Calculated properties

According to PBE, Sb2Sc4Si (No. 140) has an energy of formation of -0.79 eV/atom.